Calculated properties

We ran r2SCAN, for the best-conducting or the mean polarisation on ScCrC2 [Pmmn] (remark: above a zero of ε1 at 0.44 eV that is too damped to count) and found that its lowest plasmon resonance energy (max-conductivity or avg. polarization) is 10.96 eV. When Nb4BeC2 [Cmcm] is calculated with r2SCAN, for the best-conducting or the mean polarisation (remark: above a zero of ε1 at 1.06 eV that is too damped to count), the lowest plasmon resonance energy (max-conductivity or avg. polarization) is 21.95 eV. When CaCu4As2 [R-3m] is calculated with r2SCAN, for the best-conducting or the mean polarisation (remark: above a zero of ε1 at 0.86 eV that is too damped to count), the lowest plasmon resonance energy (max-conductivity or avg. polarization) is 15.07 eV. When C14 Ta2Ni3Si is calculated with r2SCAN, for the best-conducting or the mean polarisation (remark: above a zero of ε1 at 1.88 eV that is too damped to count), the lowest plasmon resonance energy (max-conductivity or avg. polarization) is 21.59 eV. We ran r2SCAN, for the best-conducting or the mean polarisation on MoO2F [P4/mmm] and found that its lowest plasmon resonance energy (max-conductivity or avg. polarization) is 2.27 eV. We ran r2SCAN, for the best-conducting or the mean polarisation on NdB6 [Pm-3m] and found that its lowest plasmon resonance energy (max-conductivity or avg. polarization) is 1.97 eV. We ran r2SCAN, for the best-conducting or the mean polarisation on Sc3CoRu2 [Cmmm] (remark: above a zero of ε1 at 1.52 eV that is too damped to count) and found that its lowest plasmon resonance energy (max-conductivity or avg. polarization) is 11.92 eV. When Nb6Mo3Ru [P21/m] is calculated with r2SCAN+rVV10, for the best-conducting or the mean polarisation, the lowest plasmon resonance energy (max-conductivity or avg. polarization) is 11.14 eV. We ran r2SCAN, for the best-conducting or the mean polarisation on Sc3ZrN4 [Cmmm] (wavelength: 633, thickness: 10) and found that its lowest plasmon resonance energy (max-conductivity or avg. polarization) is 1.81 eV and its threshold energy for interband transitions to give ε″ = 1 (most conductive or averaged polarisation) is 0.68 eV. When ErMnNi4 [F-43m] is calculated with r2SCAN, for the best-conducting or the mean polarisation (remark: above a zero of ε1 at 0.43 eV that is too damped to count), the lowest plasmon resonance energy (max-conductivity or avg. polarization) is 9.82 eV.